As$_4$BCs$_6$Ga [C2]; GGA-PBEsol; volume of the unit cell (Z = 2): 974.4 Å³
Ba$_3$ClInS$_4$ [I4/mcm]; r2SCAN+rVV10; volume of the conventional unit cell (Z = 4): 1003 Å³
F$_2$HK [R$\bar{3}$m]; r²SCAN; unit-cell volume (hexagonal axes, Z = 3): 204.2 Å³
PdNi5 [P-6m2]; r²SCAN; unit cell volume: 68.84 Å³; number of atoms in the cell: 6
CHfOZr [R3m]; GAM; volume of the conventional unit cell (hexagonal axes, Z = 3): 152.2 Å³
YHO [P42/mmc]; r²SCAN; cell volume (Z = 4): 147.7 Å³; volume per atom: 12.31 Å³
ZrHg2Sb [I-4m2]; GGA-PBEsol; unit-cell volume: 173.3 Å³; number of formula units Z: 2
sodium calcium tin chloride Na$_2$CaSnCl$_6$ [R3]; GGA-PBEsol; cell volume V (hexagonal axes): 800.9 Å³; number of formula units Z: 3
Cr$_2$O$_{24}$P$_6$Ti$_3$V [P1]; r2SCAN+U; cell volume (36 atoms): 445.0 Å³
gallium aluminum arsenide GaAl$_4$As$_5$ [I$\bar{4}$m2]; GFN1-xTB (tight binding); cell volume V: 442.7 Å³; number of atoms in the cell: 20; volume per atom: 22.14 Å³
K3Ag3SbAs [R3m]; vdW-DF3-opt2; volume of the conventional unit cell (hexagonal axes, 24 atoms): 687.6 Å³
AsIn$_4$P$_3$S$_8$Se$_8$ [C2]; PET-OMat-S+D3(BJ) (machine-learned potential); unit-cell volume (48 atoms): 1232 Å³
Ag2PdF4 [I4/mmm]; r2SCAN+rVV10; cell volume: 203.7 Å³; number of atoms in the cell: 14
Ga5N2PSb2 [Cm]; SevenNet-l3i5 (machine-learned potential); cell volume V (Z = 2): 385.0 Å³
tantalum molybdenum silicide Ta$_3$MoSi$_2$ [Cmmm]; PET-OMAD-S (machine-learned potential); unit-cell volume: 187.3 Å³; number of formula units Z: 2
ScSe [P63/mmc]; r²SCAN; unit cell volume (Z = 2): 82.60 Å³